First-principles data

| Formula | Space group | Functional | Result |
|---|---|---|---|
| γ-CuI | F-43m | r²SCAN | unit cell volume 218.6 Å³; number of atoms in the cell 8 |
| hexagonal AsCsZn | P6_3/mmc | vdW-DF-cx | unit cell volume (Z = 2) 178.5 Å³ |
| Ba4Sn2Bi5 | I4/mmm | r²SCAN | unit-cell volume 890.1 Å³; number of formula units Z 2 |
| monoclinic Al2In2N5Y | Cm | PET-OMAD-S+D3(BJ) (machine-learned potential) | volume of the conventional unit cell 267.7 Å³; number of atoms in the cell 20; volume per atom 13.38 Å³ |
| tetragonal InNbNi2 | P4/mmm | OFR2 | volume of the conventional unit cell 59.36 Å³; number of atoms in the cell 4 |
| CuAu-ordered AlAs2Ga | P-4m2 | PET-OMAD-S (machine-learned potential) | cell volume 91.35 Å³; number of formula units Z 1; volume per atom 22.84 Å³ |
| hexagonal HgXe3 | P6_3/mmc | r2SCAN+D4 | cell volume V 599.9 Å³; number of formula units Z 2 |
| orthorhombic ordered In0.5Al0.5P | Pmc2_1 | HSE | unit cell volume (8 atoms) 183.4 Å³ |
| rhombohedral Al3Co4Si | R3 | GGA-PBEsol | unit cell volume (hexagonal axes) 273.8 Å³; number of atoms in the cell 24 |
| cubic O8SiSnZn4 | F-43m | PET-OMat-S (machine-learned potential) | cell volume 621.6 Å³; number of formula units Z 4; volume per atom 11.10 Å³ |
| stannite Cu2HgSnTe4 | - | DFT-LDA | volume of the unit cell (16 atoms) 454.5 Å³; volume per atom 28.40 Å³ |
| Ba2C2Te | C2/m | GGA-PBEsol | conventional cell volume 300.8 Å³; number of atoms in the cell 10 |